formula; theory; remark; electronic dielectric constant; static dielectric constant
In15.3Sn13.4Ga8.6O62.7 glass; r2SCAN+rVV10; a learned potential made the glass; 4.20; 14.3
SiN:H glass (72 at.% Si, 5 at.% N and 23 at.% H, mass density 2.150 g cm⁻³); r2SCAN+rVV10; a learned potential made the glass; 12.4; 14.0
Zn16.5Ga16In10.8O56.7 glass; r2SCAN+rVV10; a learned potential made the glass; 3.99; 14.1
Si27B4.2Al3.5O65.4 glass; r2SCAN+rVV10; "a learned potential made the glass; the cells have voids"; 2.18; 3.97
amorphous Si80Ti20 oxide; r2SCAN+rVV10; "a learned potential made the glass; the cells have voids"; 2.51; 5.11
Si–Sr–O–N glass (30.8 at.% Si, 13.2 at.% Sr, 18.5 at.% O and 37.5 at.% N); r2SCAN+rVV10; a learned potential made the glass; 3.52; 10.5
Si–Nb–La–O glass (21.9 at.% Si, 8.7 at.% Nb, 1.6 at.% La and 67.8 at.% O); r2SCAN+rVV10; "a learned potential made the glass; the cells have voids"; 2.63; 6.29